First-principles data

| Compound | Symmetry | System | Method | Remark | Result |
|---|---|---|---|---|---|
| tetragonal GaCu2Hf2 | P4/mbm | Ge-on-Ga substitution, 1 out of 6 | r²SCAN | - | cell parameter a 6.506 angstrom; cell length c 3.870 angstrom; mean distance between the dopant and its 4 nearest neighbours 2.563 angstrom; change in average atomic volume -0.081 % |
| Ca2CuAg | P4/mmm | - | r²SCAN | - | electric field gradient asymmetry η at the silver nucleus 0.00 |
| monoclinic Y2C3N6 | C2/m | - | r²SCAN | - | max. phonon frequency 2264 cm⁻¹; highest Γ-point LO phonon wavenumber 2261 cm⁻¹; average phonon frequency ⟨ω⟩ 590 cm⁻¹; first-moment Debye temperature 1131 K; largest gap in the phonon spectrum 673 cm⁻¹; ZPVE 109.6 meV per atom |
| cubic RuCr2V | F-43m | - | r²SCAN | metallic, and in good metals electrons carry most of the heat | bulk modulus divided by modulus of rigidity 1.63; longitudinal sound velocity 6.10 km s⁻¹; sound velocity vT (shear mode) 3.54 km s⁻¹; average speed of sound 3.93 km s⁻¹; T_Debye 494 K; theoretical minimum κL 1.3 W m-1 K-1 |
| monoclinic Ba2VO9P2 | C2/c | Ba 3d core level, reference: barium, in space group 229 | r²SCAN | - | binding energy below the valence band edge 779.96 eV; chemical shift of the core level -0.54 eV; initial-state shift -2.93 eV; final-state contribution to the core-level shift 2.39 eV |
| tetragonal AlZnPt2 | P4/mmm | - | r²SCAN | - | interband imaginary permittivity ε″ at 0.5 eV 11; interband imaginary permittivity ε″ at 0.75 eV 11; interband imaginary permittivity ε″ at 1 eV 12; interband imaginary permittivity ε″ at 1.25 eV 11; interband imaginary permittivity ε″ at 1.5 eV 10; interband imaginary permittivity ε″ at 2 eV 8.4 |
| Ba3Al4O9 | P-1 | temperature: 300 | r²SCAN | - | κph ∥ c (300 K, BTE, r2SCAN) 2.93 W m-1 K-1 |
| tetragonal NbSr2O4 | I4/mmm | - | r²SCAN | - | total magnetic moment per atom 0.00 μB/atom |
| triclinic NaAuI4O12 | P1 | holes | r2SCAN+SOC | The holes are so heavy that they may hop rather than move in bands, which the calculation assumes | thermoelectric power at room temperature and a carrier density of 1e+18 cm⁻³ 726 μV K⁻¹; thermoelectric power at room temperature and a carrier density of 1e+19 cm⁻³ 528 μV K⁻¹; thermoelectric power at room temperature and a carrier density of 1e+20 cm⁻³ 330 μV K⁻¹; thermoelectric power at room temperature and a carrier density of 1e+21 cm⁻³ 135 μV K⁻¹ |
| tetragonal Zn4FeTi5 | P4/mmm | - | r²SCAN | - | principal EFG component Vzz at the Fe site 0.05 ×10²¹ V/m²; electric field gradient asymmetry η at the iron nucleus 0.00 |
| MgAgBr3 | R-3 | on the lattice of MgAgCl3 | r²SCAN | - | lowest q = 0 optical phonon frequency ν_opt (minus sign if imaginary) -29.07 cm⁻¹; average electronic part of the relative permittivity 4.181; directionally averaged long-wavelength refractive index 2.045; optical anisotropy Δn (ne − no) -0.091 |
| tetragonal Ca3BN3 | P4/mmm | - | HSE | - | formation energy from the elements -1.08 eV atom⁻¹ |
| hexagonal Al6Ba5 | P-6m2 | - | r²SCAN | - | formation energy from the elements -0.27 eV atom⁻¹ |
| rhombohedral ordered ZrW0.5Mo1.5 | R-3m | - | PET-OMat-S (machine-learned potential) | - | average volume per atom 18.5 Å3/atom |
| rhombohedral CdSrO2 | R-3m | - | GGA-PBEsol | doubtful | harmonic mean of the directional hole effective masses 0.975 m_0 |
| monoclinic Ga3SiCN3 | Pm | 600 K | r²SCAN | - | frequency below which phonons contribute 50% of κL 89 cm⁻¹; frequency below which phonons contribute 90% of κL 205 cm⁻¹ |